Calculated properties

We ran r2SCAN+rVV10 shifted to the HSE06 gap on orthorhombic CuInNpSe3 (Cmcm) and found that its computed excess of the optical onset over the energy gap is 0.25 eV, its photon energy at which the direct absorption coefficient reaches 10 μm⁻¹ is 1.71 eV, its direct absorption coefficient at 589 nm is 21 per μm and its ideal solar conversion efficiency of a 0.5 micron thick PV cell without phonon-assisted absorption is 23.1 %.